Computed values

Calculations on La₂RhPt₇P (Amm2, orthorhombic) with r2SCAN meta-GGA yield a plasma frequency of 3.78 eV, a rms Fermi velocity of 5.00 ×10⁵ m/s, a resistivity times mean free path of 17.9 ×10⁻¹⁶ Ω m², a lowest plasma frequency of 2.79 eV, a highest plasma frequency of 4.72 eV and a resistivity times mean free path along best axis of 11.4 ×10⁻¹⁶ Ω m².